compound	space group	functional	direct-transition absorption onset at α = 1 × 10⁴ cm⁻¹ [eV]	computed onset–gap separation (E_onset − E_gap) [eV]	direct-transition absorption onset at α = 10 × 10⁴ cm⁻¹ [eV]	direct absorption coefficient at 589 nm [per μm]	ideal PCE at 0.5 μm absorber thickness (direct transitions only) [%]
potassium manganese trichloride	Pnma	r2SCAN+U shifted to the HSE06 gap	5.76	0.22	5.86	0.00	0.0
CaMn2O4	I41/a	r2SCAN+U shifted to the HSE06 gap	3.73	0.26	4.67	0.00	0.4